We ran SevenNet-l3i5 (machine-learned potential) on Ag6 Au2 Mn1 (C2/m) and found that its unit cell volume is 320.0 Å³, its number of atoms in the cell is 18 and its volume per atom is 17.78 Å³.

When Ba4 Mg1 Si4 Sr3 (Pm) is calculated with GGA-PBEsol, the unit cell volume is 390.8 Å³ and the number of formula units Z is 1.

We ran MACE-MPA-0 (machine-learned potential) on indium antimonide (InSb) (Pmmn) and found that its unit cell volume is 112.5 Å³, its number of formula units Z is 2 and its volume per atom is 28.11 Å³.

We ran rev-vdW-DF2 on Cl6 Co1 Ni1 (R-3m) and found that its unit-cell volume (hexagonal axes, 72 atoms) is 1518 Å³ and its volume per atom is 21.09 Å³.

When Au2Ga2SeS3 (C2) is calculated with r²SCAN, the unit cell volume (16 atoms) is 358.9 Å³ and the volume per atom is 22.43 Å³.

We ran GGA-PBEsol on I2 Sn3 Te2 (C2/m) and found that its unit cell volume (14 atoms) is 502.7 Å³.

When YSi2TaO8 (I-4m2) is calculated with r²SCAN+D3(BJ)-ATM, the unit cell volume is 262.9 Å³ and the number of atoms in the cell is 24.

When As2 Ge1 Pb1 (I-42d) is calculated with LAK (remark: doubtful: it relaxed to a cell whose proportions differ from the given one's by over 8%), the volume of the conventional unit cell (16 atoms) is 470.1 Å³.

When Al1 As3 Bi1 Ga1 (C222_1) is calculated with GGA-PBEsol, the cell volume V (24 atoms) is 636.8 Å³.

We ran GGA-PBEsol on Au2 La1 Pd3 (P6/mmm) and found that its unit cell volume is 113.6 Å³ and its number of formula units Z is 1.

We ran GGA-PBEsol on Cd1 Mg5 S1 Se3 Te2 (Pmm2) and found that its unit cell volume (Z = 1) is 263.7 Å³ and its volume per atom is 21.98 Å³.

When ilmenite-type MgSnO3 (R-3) is calculated with GGA-PBE, the unit cell volume (hexagonal axes) is 358.8 Å³ and the number of atoms in the cell is 30.

We ran r²SCAN+U on Cs1 Cu1 O1 (P-3m1) and found that its volume of the conventional unit cell is 443.3 Å³ and its number of formula units Z is 6.

When C54 RuAl2 is calculated with PET-OMAD-S (machine-learned potential), the unit cell volume (24 atoms) is 328.4 Å³ and the volume per atom is 13.69 Å³.

When Ge1 O8 Si3 (Cmmm) is calculated with r²SCAN, the unit cell volume (24 atoms) is 195.7 Å³.

We ran MACE-MPA-0 (machine-learned potential) on Ag1 La1 Pb1 Se1 Te2 (Cmcm) and found that its unit cell volume is 740.6 Å³ and its number of atoms in the cell is 24.